DFT results

Task: estimate the r²SCAN result for AlAsO$_4$ (I$\bar{4}$).
Answer: hole mass in the heaviest direction 20.28 mₑ, holes' distance to the next band at their edge 0.00 eV, holes' least distance to the next band, among the states near their edge 0.00 eV and distance from the holes' edge to the other spin's 0.00 eV